Calculated properties

compound & symmetry & functional & maximum local spin magnetic moment μ$_{spin}$ within a sphere [μ_B] \\
\hline
Mg-Mn-Pd compound MgMn$_2$Pd$_5$ & I4/mmm & r2SCAN & 4.09 \\
3R-silver chromite & - & r2SCAN+U & 2.47 \\